Calculated properties

| Crystal | Space group | Theory | Result |
|---|---|---|---|
| rhombohedral CdPbS2 | R-3m, no. 166 | r²SCAN+rVV10 | unit cell volume (hexagonal axes) 275.5 Å³; number of formula units Z 3 |
| W2MoPtTe8 | Pm | PBE+D3(BJ) | unit cell volume (12 atoms) 291.2 Å³ |
| ScTi2AlGe | P4/nmm | PBE | unit cell volume 177.2 Å³; number of atoms in the cell 10; volume per atom 17.72 Å³ |
| Cu11S8 | R3m | r2SCAN | unit cell volume (hexagonal axes) 909.1 Å³; number of formula units Z 3; volume per atom 15.95 Å³ |
| monoclinic HfSiO4 | P2, no. 3 | r2SCAN | unit cell volume (Z = 3) 331.7 Å³; volume per atom 18.43 Å³ |
| rhombohedral K2MgC2O6 | R-3m, no. 166 | PBEsol | unit cell volume (hexagonal axes) 395.7 Å³; number of formula units Z 3 |
| NaYS2 | R-3m | PBE | unit cell volume (hexagonal axes) 274.5 Å³; number of atoms in the cell 12 |
| rhombohedral NiMgO2 | R-3m, no. 166 | r2SCAN | unit cell volume (hexagonal axes, Z = 3) 109.6 Å³ |